HfTa2Si6 (C222, no. 21)
functional: SevenNet-l3i5 (machine-learned potential)
unit-cell volume (Z = 2): 272.0 Å³

AlCu5 (P2/m, no. 10)
functional: DFT (r2SCAN)
cell volume V: 71.58 Å³
number of atoms in the cell: 6
volume per atom: 11.93 Å³

Hf2Nb2CN3 (P-3m1, no. 164)
functional: optB86b-vdW
volume of the conventional unit cell: 90.12 Å³
number of formula units Z: 1
volume per atom: 11.27 Å³

ZrTaAl2 (P4/mmm)
functional: DFT (PBE)
unit-cell volume: 72.08 Å³
number of atoms in the cell: 4

ZrAgGa (C2/m, no. 12)
functional: hybrid DFT (HSE06)
unit-cell volume: 222.4 Å³
number of atoms in the cell: 12

LiAlSiS4 (Pc, no. 7)
functional: r²SCAN+rVV10
unit cell volume: 287.0 Å³
number of atoms in the cell: 14

InAlO3 (R3c, no. 161)
functional: DFT (PBE)
volume of the conventional unit cell (hexagonal axes, 30 atoms): 316.2 Å³

KCdF2Br (P4/mmm)
functional: SCAN+rVV10
volume of the unit cell (5 atoms): 107.5 Å³

ordered Ta0.5Nb0.5Mo3 (P4/mmm, no. 123)
functional: r²SCAN+SOC
unit cell volume: 129.0 Å³
number of atoms in the cell: 8
volume per atom: 16.13 Å³

In2Al4N3Sb3 (P3m1, no. 156)
functional: rVV10
unit-cell volume: 238.5 Å³
number of atoms in the cell: 12

Y2PtAu (Amm2)
functional: DFT (r2SCAN)
unit cell volume (Z = 2): 183.6 Å³

La3CePt16In4 (P-43m)
functional: DFT (r2SCAN)
conventional cell volume: 453.0 Å³
number of formula units Z: 1

Co3PdSi8 (Pmmm, no. 47)
functional: GFN1-xTB (tight binding)
unit-cell volume: 173.1 Å³
number of formula units Z: 1

Au5Ge (P-1, no. 2)
functional: hybrid DFT (HSE06)
cell volume: 106.1 Å³
number of formula units Z: 1

Ti7TeO16 (Cm)
functional: DFT (PBEsol)
unit cell volume: 568.3 Å³
number of formula units Z: 2

rock-salt LaS (Fm-3m)
functional: DFT (PBE)
unit cell volume: 203.9 Å³
number of formula units Z: 4
volume per atom: 25.48 Å³

Hg3ZnS2Te2 (P3m1, no. 156)
functional: OFR2
conventional cell volume: 227.3 Å³
number of formula units Z: 1

SrPd2SiP (I4mm, no. 107)
functional: HSE12
unit cell volume (10 atoms): 178.0 Å³

RuIn3 (P4_2/mnm, no. 136)
functional: HSE06+D3
unit cell volume (16 atoms): 341.9 Å³

Mg2Zn3S3Te2 (R3m, no. 160)
functional: DFT (PBEsol)
volume of the conventional unit cell (hexagonal axes): 722.1 Å³
number of formula units Z: 3

AuVSe3 (P-1, no. 2)
functional: r²SCAN+rVV10
unit-cell volume (20 atoms): 498.0 Å³
volume per atom: 24.90 Å³

Ag3GeS3 (R-3, no. 148)
functional: DFT (PBE)
volume of the conventional unit cell (hexagonal axes, 42 atoms): 1138 Å³

Cs2Li2As (I4/mmm)
functional: rev-vdW-DF2
unit cell volume (Z = 2): 470.7 Å³

zinc indium telluride (ZnIn2Te4) (I-4, no. 82)
functional: DFT (PBEsol)
unit cell volume: 458.2 Å³
number of atoms in the cell: 14
volume per atom: 32.73 Å³

KCuZnTe2 (I-4m2, no. 119)
functional: r²SCAN+rVV10
unit cell volume (Z = 2): 265.3 Å³

In3Au2AlSb6 (C222, no. 21)
functional: DFT (r2SCAN)
conventional cell volume: 769.3 Å³
number of atoms in the cell: 24

Cu6Ag2Ge (Imm2)
functional: hybrid DFT (HSE06)
unit-cell volume: 247.6 Å³
number of formula units Z: 2
volume per atom: 13.76 Å³

KNaMnH6 (F-43m)
functional: DFT (PBEsol)
unit cell volume (Z = 4): 459.3 Å³
volume per atom: 12.76 Å³

Ti2MoAl (Fm-3m)
functional: PET-OMAD-S (machine-learned potential)
cell volume (Z = 4): 246.5 Å³
volume per atom: 15.41 Å³

Na12In2CuAgO8 (Amm2)
functional: MACE-MPA-0 (machine-learned potential)
unit-cell volume: 892.9 Å³
number of atoms in the cell: 48

K3ZnH5 (I4/mcm)
functional: PET-MAD-S 1.6 (machine-learned potential)
unit cell volume: 616.0 Å³
number of formula units Z: 4

Na3UTe4 (P2/c, no. 13)
functional: r²SCAN+rVV10
volume of the unit cell: 505.1 Å³
number of formula units Z: 2